1. chromium zinc oxide CrZnO₂ (R3̄m): DFT (LDA) density of states within about 0.2 eV of the Fermi level 0.334 states/eV per atom, mean Fermi velocity 3.773 10⁵ m/s, spin polarisation near the Fermi level 47.94 %, largest spin moment on one atom 2.603 μB
2. C₂₂H₁₅ClN₂ (P1̄): r2SCAN+rVV10 field gradient Vzz (Cl) 34.4 ×10²¹ V/m², field gradient's asymmetry (Cl) 0.14, quadrupole coupling size (Cl) 67.9 MHz, highest NQR line (Cl) 34.1 MHz
3. cesium lead fluoride CsPb₂F₅ (I4/mmm): r2SCAN+rVV10 volume 18.6 Å³/atom
4. Rh3CuGa2 (P-3m1): DFT-r2SCAN mean Bader charge (Rh) -0.52 e, mean Bader charge (Cu) 0.23 e, mean Bader charge (Ga) 0.66 e
5. tau-AlMn (P4/mmm), +1% strain along the [100] axis, no transverse cell relaxation: DFT-HSE06 (remark: doubtful) lowest optical phonon at the zone centre (negative if imaginary) 247.9 cm⁻¹
6. lanthanum iridium gallium antimonide La₂Ir₄GaSb₃ (P4̄m2): DFT-r2SCAN plasma frequency 3.36 eV, rms Fermi velocity 4.14 ×10⁵ m/s, resistivity times mean free path 19.4 ×10⁻¹⁶ Ω m², lowest plasma frequency 2.19 eV, highest plasma frequency 3.81 eV, resistivity times mean free path along best axis 15.2 ×10⁻¹⁶ Ω m²
7. P-3m1 Sb2Te(0001) on R-3m KLuS2(10-11): r2SCAN+rVV10 (remark: this method failed a lab check: work of separation) work of separation 0.24 J/m²
8. cesium zirconium fluoride Cs₂ZrF₆ (P3̄m1), Al at the Zr position, at the chemical potential limit most favorable to the defect: r2SCAN with HSE06 band edges (remark: further charges may be stable) formation energy with Fermi level in mid gap -0.72 eV
9. zinc gallium oxide ZnGa₂O₄ (Fd3̄m), temperature: 300, grain: 20: Boltzmann equation in PET-MAD, on a structure that the potential relaxed and DFT didn't mean lattice thermal conductivity at 300 K by the Boltzmann equation in a learned potential 21.23 W/(m K), lattice thermal conductivity in its best direction at 300 K by the Boltzmann equation in a learned potential 21.23 W/(m K), lattice thermal conductivity in its worst direction at 300 K by the Boltzmann equation in a learned potential 21.23 W/(m K), ratio of the best direction's lattice thermal conductivity to the worst's at 300 K by the Boltzmann equation in a learned potential 1.00, mean lattice thermal conductivity with one isotope of each element at 300 K by the Boltzmann equation in a learned potential 21.60 W/(m K), mean width of the phonons, as a share of their frequency, at 300 K by the Boltzmann equation in a learned potential 1.60 %; vs measured: thermal conductivity = 22.1 W/(m K) (spinel, single crystal, 298 K)
10. Rb₂SbClF₆ (C2/m): DFT-r2SCAN energy above hull 52 meV/atom, cohesive energy 3.69 eV/atom, density 3.22 g/cm³, formation energy with spin-orbit coupling -2.620 eV/atom
11. Zn₂SiGeSe₆ (R3): DD-r2SCANH computed smallest direct gap 1.216 eV
12. cubic Laves phase MgCu₂ (111)/monoclinic Ni₃Sn₄ (001): r2SCAN+rVV10 work of separation 2.46 J/m², shortest distance across 2.35 Å, contact potential 0.23 eV
13. Nb-Mo compound NbMo₄ (C2/m): DFT-r2SCAN reflectance (450 nm) 60 %, reflectance (550 nm) 60 %, reflectance (633 nm) 60 %, reflectance (650 nm) 60 %
14. strontium calcium bismuth iodide SrCaBiI (R3̄m): r2SCAN+rVV10 nearest neighbours (Ca–Bi) 3.12 Å, nearest neighbours (Sr–I) 3.33 Å
15. lutetium nickel germanide LuNiGe₂ (Immm): DFT-r2SCAN energy of formation -0.66 eV/atom
16. Pb (111)/LaScO₃ (100) interface: r2SCAN+rVV10 (remark: this method failed a lab check: a work of adhesion's change between two substrates) work of separation 0.67 J/m², work of adhesion (at most twice the metal's surface energy) 0.67 J/m², contact angle 64 degrees
17. mitrofanovite Pt3Te4 (R-3m), Y substituting for Pt (next to 6 Te), 1 in 21: DFT-r2SCAN density of states within about 0.4 eV of the Fermi level 0.370 states/eV per atom
18. SrPdIn (Pnma): DFT-r2SCAN percent change of axes for 1 percent of volume (a) 0.39, percent change of axes for 1 percent of volume (b) 0.31, percent change of axes for 1 percent of volume (c) 0.30
19. GaCuTeSe (Cc), negative charge carriers (e⁻): r2SCAN + SOC (remark: The undoped crystal's own electrons and holes change the coefficient by 10 μV/K or more up to 10¹⁸ per cm³ at 900 K, and the second set's often at heavier doping and lower temperature too. Those values hang on the gap, and on giving electrons and holes the same relaxation time. r2SCAN usually makes a gap too narrow. HSE06 gives these bands a gap of 1.26 eV) highest power factor over relaxation time (with a coefficient of at least 100 microvolt per K, 300 K) 1.1 ×10¹⁰ W/(m K² s), highest power factor over relaxation time (with a coefficient of at least 100 microvolt per K, 600 K) 18 ×10¹⁰ W/(m K² s)
20. La₄N₂Te₂Se (C2/m), temperature: 600 K: r2SCAN+rVV10 cubic forces at classical thermal displacements percent of harmonic 21, four phonon percent of heat carrying phonons scattering 12, tunnelling percent of conductivity 10
21. Y₃Ba₂Si₂O₈F₅ (Pba2): DFT-r2SCAN (remark: signs depend on the cell's orientation) electrons' part of the Pockels coefficient (r42) 0.26 pm/V, electrons' part of the Pockels coefficient (r23) 0.25 pm/V, electrons' part of the Pockels coefficient (r33) -0.44 pm/V, electrons' part of the Pockels coefficient (r51) -0.07 pm/V, electrons' part of the Pockels coefficient (r13) -0.07 pm/V
22. Ho(CH₃ON)₂(HCO₂)₃ (C2): DFT-r2SCAN elastic constant (C46) 0.8 GPa
23. strontium magnesium gold antimonide Sr₂MgAu₃Sb₄ (P4̄m2): r2SCAN+rVV10 volume 26.0 Å³/atom
24. RbZnInI4 (P21/m): r2SCAN+rVV10 mean Bader basin volume (Rb) 29.5 Å³, mean Bader basin volume (Zn) 15.2 Å³, mean Bader basin volume (In) 33.5 Å³, mean Bader basin volume (I) 50.4 Å³